DFT results

r²SCAN run on FeMnTaGe in #216 (remark: signs depend on the cell's orientation) finished: electrons' part of the Pockels coefficient (r41) = 0.08 pm/V